Simulation summary

Crystal & Space group & System & Method & E_surf [J m-2] \\
\hline
Ta₃CoB₃ & Cmcm, orthorhombic & (112) slab & r²SCAN & 3.74 \\